DFT results

Q: What does B3LYP give for Ca7Zn24GeO32 in P1 (no spin)?
A: The formation energy per atom is -1.9 eV/atom.

Q: What does SOGGA give for TiMgGa in P6_3/mmc?
A: The formation energy per atom is -0.2 eV/atom.

Task: estimate the vdW-DF3-opt1 result for AgInSn in F-43m.
Answer: formation energy per atom 0.1 eV/atom

Q: What does PBEsol give for TlAsP2S6 in P21?
A: The formation energy per atom is -0.3 eV/atom.

Q: What does r2SCAN give for Mg5In2Ga in I4/mmm?
A: The formation energy per atom is -0.1 eV/atom.

Q: What does r²SCAN+D4 give for IrTe2 in P-3m1?
A: The formation energy per atom is -0.3 eV/atom.

Q: What does r2SCAN give for PdSbTe in P3m1?
A: The formation energy per atom is -0.3 eV/atom.

Q: What does OFR2 give for ZrGe5P8 in I-4 (remark: doubtful: it includes the strain energy of another functional's geometry)?
A: The formation energy per atom is 0.0 eV/atom.

Q: What does r2SCAN give for NbIn5Al in Pm?
A: The formation energy per atom is -0.1 eV/atom.

Q: What does r2SCAN give for LiScRhPt in F-43m?
A: The formation energy per atom is -0.9 eV/atom.

Q: What does HSE06+D3 give for MgBr2 in P-3m1?
A: The formation energy per atom is -1.7 eV/atom.
Measurements on it find a formation enthalpy of -519 kJ/mol, or -1.79 eV/atom (298 K).

Task: estimate the r2SCAN result for Y4ZrSi in Cmcm.
Answer: formation energy per atom -0.3 eV/atom

Q: What does LAK give for Pb4Sn2S2TeSe3 in Amm2 (remark: doubtful: it includes the strain energy of another functional's geometry)?
A: The formation energy per atom is -0.5 eV/atom.

Task: estimate the MACE-MPA-0 (machine-learned potential) result for Al2In3NAs4 in Cm.
Answer: formation energy per atom -0.3 eV/atom

Task: estimate the B3LYP result for orthorhombic BaI2 in Pnma.
Answer: formation energy per atom -2.1 eV/atom
In the lab, BaI2 (Pnma) shows a formation enthalpy of -605 kJ/mol (298 K).

Q: What does r2SCAN give for Na3OI in Pm-3m?
A: The formation energy per atom is -1.4 eV/atom.